Calculated properties

| Formula | Space group | System | Functional | Remark | Result |
|---|---|---|---|---|---|
| Cd₄SeS₃ | Amm2, No. 38 | - | PET-OMAD-S (machine-learned potential) | - | polycrystalline shear modulus in the Voigt-Reuss-Hill approximation 15.61 GPa; polycrystalline Young's modulus (Hill) 42.97 GPa; ν (Hill average) 0.376; longitudinal sound speed in the polycrystalline material 3.934 km/s; shear sound speed (polycrystalline) 1.754 km/s; Debye temperature from elastic constants 200.0 K |
| chalcopyrite CdSiAs2 | I-42d | In on Cd's site, in the growth that favours it most | r2SCAN with HSE06 band edges | further charges may be stable | E_form (E_F at midgap) 0.34 eV |